First-principles data

r2SCAN+U shifted to the HSE06 gap predicts that InMoO6Sn (P42nm) has a computed absorption onset energy minus bandgap of 0.88 eV, an optical absorption edge at 10 μm⁻¹ (direct transitions only) of 3.45 eV, a direct absorption coefficient at 589 nm of 0.00 per μm and an ideal solar cell efficiency for a 0.5 μm thick absorber with direct absorption only of 6.2 %. r2SCAN+rVV10 gives HfMoSnTe6 (C2/m) a mean atomic volume of 30 Å³ per atom. HSE06 gives the neutral Y_Fe defect in FeIn5Y (P4/mmm) (relative to the pure elements, supercell of 28 atoms) (remark: doubtful: it includes the strain energy of another functional's geometry) a defect formation enthalpy ΔHf of 0.5 eV. r2SCAN gives Cs2Nb3Se6 (P63/mcm) a formation energy of -1.2 eV/atom. HSE06 + spin-orbit coupling predicts that the junction between Zn0.375Cd0.625Se and Hg0.25Zn0.3125Cd0.4375S0.125Se0.875 on a (001) InP substrate has a ΔEc (Hg0.25Zn0.3125Cd0.4375S0.125Se0.875 relative to Zn0.375Cd0.625Se) of -0.342 eV, a ΔEv (Zn0.375Cd0.625Se relative to Hg0.25Zn0.3125Cd0.4375S0.125Se0.875) of -0.122 eV, a computed energy gap of Zn0.375Cd0.625Se of 1.62 eV and a computed energy gap of Hg0.25Zn0.3125Cd0.4375S0.125Se0.875 of 1.16 eV. r2SCAN predicts that Li2GdIO6 (R-3) has an energy above the hull (EAH) of 0.0 meV atom⁻¹, a cohesive energy Ec of 4.42 eV/atom, a density of 5.54 g/cm³ and a ΔHf (incl. SOC) of -1.867 eV/atom. r2SCAN+rVV10 predicts that Cl2ORu (Immm) has a modulus of elasticity in shear of 37.6 GPa, a Young modulus of 91.8 GPa, a Poisson's ratio σ of 0.22, a density of 4.30 g/cm³, a bulk modulus (K) of 28.5 GPa and a universal elastic anisotropy index of 8.6. r2SCAN predicts that AlFe2Ti (P4/mmm) has a main component Vzz of the EFG tensor at Al of -0.95 ×10²¹ V/m², an EFG asymmetry parameter η at the Al site of 0.00, an Al quadrupolar coupling constant CQ (absolute value) of 3.35 MHz and a position of the highest-frequency peak in the aluminum NQR spectrum of 1.01 MHz. r2SCAN + spin-orbit coupling predicts that holes in La3ScO6 (R-3) (remark: The holes are so heavy that they may hop rather than move in bands, which the calculation assumes) has a thermopower at 300 K for a doping level of 1e+18 cm⁻³ of 753 uV/K, a thermopower at 300 K for a doping level of 1e+19 cm⁻³ of 555 uV/K, a thermopower at 300 K for a doping level of 1e+20 cm⁻³ of 357 uV/K and a thermopower at 300 K for a doping level of 1e+21 cm⁻³ of 165 uV/K. r2SCAN with HSE06 band edges predicts that the Y_i defect in Cu3Sb4Y3 (I-43d) (at the allowed chemical potentials that minimize its formation energy) has a formation energy for EF in the middle of the band gap of 5.72 eV. r2SCAN gives Cu4P2Sr (P42/mnm) a number of 3d electrons per copper atom in filled states of 9.8, a centre of gravity of the occupied Cu 3d states with respect to the Fermi energy of -3.29 eV, a number of 3p electrons per phosphorus atom in filled states of 4.4 and a centre of gravity of the occupied P 3p states with respect to the Fermi energy of -3.74 eV. r2SCAN predicts that Hf4ZnZr (P4/mmm) has a bare plasma frequency ωpl of 4.00 eV, a square root of the mean-square Fermi velocity of 3.39 ×10⁵ m/s, an electrical resistivity times electron MFP of 11.3 ×10⁻¹⁶ Ω m², a minimum plasma frequency of 2.94 eV, a maximum plasma frequency of 4.43 eV and a ρλ product along the best axis of 9.19 ×10⁻¹⁶ Ω m². SCAN+rVV10 gives SSnTe (P63mc) a formation energy of -0.2 eV/atom. PBEsol gives Cd5Hg2STe6 (Cm) (under biaxial strain of +1.2% in the (001) plane) a strain-induced change in total energy of 1.413 meV atom⁻¹ and an average in-plane stress (tensile positive) of 0.623 GPa. r2SCAN+rVV10 with HSE06 band edges predicts that C vacancy in C9H7AgN2 (P21) (site 2a at 0.43 0.62 0.99, in equilibrium with the phases into which the crystal would decompose) has an E_f(q = 0, EF = E_VBM) of 0.71 eV, an E_f(q = -1, EF = E_VBM) of 5.38 eV and an E_f(q = -2, EF = E_VBM) of 8.56 eV. r2SCAN predicts that the Cd2SeTe(001)/Al interface has an interfacial energy σ of 0.67 J m⁻².